First-principles data

At the DFT (PBEsol) level, cubic Au<sub>3</sub>BMg (space group Pm-3m) shows a unit cell volume of 82.08 Å³ and a number of atoms in the cell of 5.

According to DFT (r2SCAN), CaGeSi (space group P-6m2) has a conventional cell volume (3 atoms) of 65.40 Å³.

According to DFT (PBEsol), orthorhombic Ca<sub>2</sub>S<sub>2</sub>Se<sub>2</sub>Sn (space group Pbam) has a volume of the conventional unit cell (14 atoms) of 333.4 Å³ and a volume per atom of 23.82 Å³.

According to HISS, tetragonal Mg<sub>5</sub>S<sub>4</sub>Te (space group I-4m2) has a cell volume of 488.7 Å³ and a number of atoms in the cell of 20.

At the hybrid DFT (HSE06) level, orthorhombic BiMg<sub>4</sub>Sb<sub>3</sub>Sr<sub>2</sub> (space group Amm2) shows a unit cell volume of 594.5 Å³ and a number of atoms in the cell of 20.

According to DFT (r2SCAN), hexagonal AgSnY (space group P-6m2) has a cell volume of 142.9 Å³ and a number of atoms in the cell of 6.

At the PET-OMAD-S (machine-learned potential) level, monoclinic S<sub>5</sub>SeZn<sub>6</sub> (space group C2/m) shows a cell volume of 389.0 Å³ and a number of formula units Z of 2.

According to r²SCAN+rVV10, monoclinic Cs<sub>3</sub>ISb (space group C2/m) has a conventional cell volume of 1065 Å³, a number of formula units Z of 4 and a volume per atom of 53.25 Å³.

At the DFT (PBEsol) level, CoCu3Al6 (space group P3m1) shows a cell volume of 141.6 Å³, a number of formula units Z of 1 and a volume per atom of 14.16 Å³.

According to DFT (PBEsol), monoclinic Cu<sub>4</sub>S<sub>3</sub>Se<sub>3</sub>Zr<sub>2</sub> (space group Cm) has a cell volume V (24 atoms) of 463.5 Å³.

According to r²SCAN+U, tetragonal BaLa<sub>2</sub>Ni<sub>2</sub>O<sub>6</sub> (space group I4/mmm) has a volume of the conventional unit cell (22 atoms) of 316.8 Å³ and a volume per atom of 14.40 Å³.

At the r²SCAN+U level, orthorhombic Co<sub>2</sub>Mn<sub>3</sub>O<sub>8</sub> (space group Pmn2<sub>1</sub>) shows a unit cell volume of 263.4 Å³ and a number of formula units Z of 2.

According to hybrid DFT (HSE06), tetragonal CeCu2Pb2 (space group I4/mmm) has a cell volume (10 atoms) of 231.7 Å³.

According to DFT (r2SCAN), Pd4Pt4Al (space group I4/mmm) has a volume of the unit cell (Z = 2) of 266.6 Å³.

At the DFT (r2SCAN) level, orthorhombic GaNO<sub>2</sub>Zn<sub>2</sub> (space group Cmc2<sub>1</sub>) shows a unit cell volume of 280.8 Å³ and a number of atoms in the cell of 24.

At the EAM (force field) level, rhombohedral Co<sub>2</sub>NiPt (space group R3m) shows a volume of the conventional unit cell (hexagonal axes) of 144.0 Å³, a number of formula units Z of 3 and a volume per atom of 12.00 Å³.

According to WC, monoclinic Au<sub>2</sub>BaLaSn<sub>2</sub> (space group C2/m) has a unit cell volume of 332.8 Å³, a number of atoms in the cell of 12 and a volume per atom of 27.73 Å³.

According to DFT (r2SCAN), cubic IRb (space group F-43m) has a unit cell volume of 571.6 Å³, a number of formula units Z of 4 and a volume per atom of 71.45 Å³.

According to r²SCAN+rVV10, CuAu-I AlAs<sub>2</sub>In has a volume of the conventional unit cell of 100.9 Å³ and a number of formula units Z of 1.

At the DFT (PBE) level, fluorite-type O<sub>2</sub>Sn shows a unit cell volume (12 atoms) of 136.1 Å³.

According to DFT (PBEsol), Sr16AuZr7O32 (space group P-1) has a cell volume (56 atoms) of 845.0 Å³ and a volume per atom of 15.09 Å³.

According to DFT (r2SCAN), YLu3S8 (space group P1) has a unit cell volume of 263.4 Å³, a number of formula units Z of 1 and a volume per atom of 21.95 Å³.

At the DFT (r2SCAN) level, tetragonal Pd3Be2I (space group I4/mmm) shows a unit cell volume of 403.4 Å³ and a number of formula units Z of 4.

At the PET-OMAD-S (machine-learned potential) level, alpha-Sn (space group Fd-3m) shows a cell volume of 278.4 Å³ and a number of atoms in the cell of 8.